Simulation summary

Sr2SiO4 (space group Fddd) | DFT-PBEsol | cell volume (Z = 8) 834.7 Å³
Ba2CdAsBi (space group Cmc21) | PET-OMAD-S (machine-learned potential) | volume of the unit cell (Z = 4) 700.0 Å³